Computed values

We ran r2SCAN meta-GGA on orthorhombic molybdenum nickel boride (MoNiB) (space group Pnma, #62) and found that its interband contribution to ε2 at 3 eV is 21 and its interband contribution to ε2 at 5 eV is 14.
When non-crystalline Ge₂₁Sb₁₇Te₆₂ is calculated with r2SCAN with HSE06's shift (remark: a learned potential made the glass), the refractive index at a wavelength of 1550 nm is 4.881.
When tetragonal cobalt platinum phosphide (CoPtP) (space group P4/nmm, #129) is calculated with r2SCAN meta-GGA, the DOS at EF is 0.24 per eV per atom.
We ran r2SCAN meta-GGA on the (011) surface of Er3Ag2Ga9 (space group Immm) and found that its surface energy γ is 0.98 J/m².
When monoclinic Ga₂Si₂O₇ (space group C2/m, #12) is calculated with HSE06 hybrid DFT, the calculated VBM–CBM gap is 5.74 eV.
We ran RPBE on SmScO3 (space group Pnma) and found that its isotropic shear modulus is 76.9 GPa, its tensile modulus (isotropic) is 197 GPa, its ν_iso is 0.279, its elastic modulus C11 is 276 GPa, its elastic modulus C12 is 102 GPa and its elastic modulus C13 is 105 GPa.
We ran r2SCAN+rVV10 on C24H32N2NiO10 (space group P-1) and found that its magnetisation μ0M is 0.039 T.
When K3Cu2InF9 (space group C2/m) is calculated with r2SCAN meta-GGA, the shortest Cu–F distance is 2.00 Å, the shortest In–F distance is 2.06 Å and the shortest K–F distance is 2.72 Å.